DFT results

a SnMgRb2Te4(110) slab [#121] was studied in r2SCAN (remark: may be polar), where its surface formation energy equals 0.59 J/m². a GaSr2AsSe5(010) slab [#36] (terminated by half a layer of Se, with Se beneath) was studied in r2SCAN+rVV10, where its surface formation energy equals 0.66 J/m². a Sn2CuSb3(001) slab [#9] was studied in r2SCAN+rVV10, where its surface formation energy equals 0.64 J/m². The (100) surface of Gd8Si4O19 [P21] was studied in r2SCAN, where its surface formation energy equals 0.85 J/m². Within PBEsol, the (101) surface of Sr2YCu3O6 [P4/mmm] (3.6 Å film) is found to have a surface formation energy of 0.91 J/m². Within PBEsol, a Ni3PdPt2(11-20) slab [#156] (thickness t = 4.0 Å) is found to have a surface formation energy of 2.30 J/m². Experiment gives SiO2 (amorphous) a mean surface energy of 0.27 J/m² (surface enthalpy). Within r2SCAN, the (001) surface of keatite (SiO2) [P43212] (ending in half a plane of O over half a plane of O, O, 3 Si, O, 2 O, 2 O, O, 3 Si, O, 2 O, 2 O, O, 3 Si, O and 2 O) is found to have a surface formation energy of 2.38 J/m². The (2-1-12) surface of LaAlTeO6 [P312] was studied in r2SCAN, where its surface formation energy equals 1.22 J/m². The (100) surface of Fe8Pt [I4/mmm] (4.3 Å film) was studied in MEAM (force field), where its surface formation energy equals 2.47 J/m². Within PBEsol, a NbCaO3(010) slab [#62] is found to have a surface formation energy of 1.38 J/m². a Sn2Zn2La3(100) slab [#71] (thickness t = 8.9 Å) was studied in r2SCAN, where its surface formation energy equals 1.09 J/m². Within r2SCAN+rVV10, the (001) surface of SrO2 [I4/mmm] is found to have a surface formation energy of 0.47 J/m². a Ga3InPAs3(010) slab [#1] (thickness t = 6.0 Å) was studied in LDA (remark: doubtful: it includes the strain energy of another functional's geometry), where its surface formation energy equals 0.80 J/m². Within r2SCAN+SOC, an Al2ZnPt3Zr3(010) slab [#38] (thickness t = 12.2 Å) (remark: doubtful: it includes the strain energy of another functional's geometry) is found to have a surface formation energy of 2.16 J/m². Within r2SCAN, an Y3AsSe2(001) slab [#71] is found to have a surface formation energy of 0.89 J/m². Within r2SCAN, a Ga4GeS4(210) slab [#205] is found to have a surface formation energy of 0.71 J/m².